crystal & symmetry & case & method & remark & largest Cr–ligand distance in the first coordination shell [Å] & ⟨ε$_⊥$⟩ [%] \\
\hline
IrCr$_2$SbO$_8$ & Cmmm & +0.75% [001] uniaxial strain & r2SCAN & doubtful & 1.985 & -0.229 \\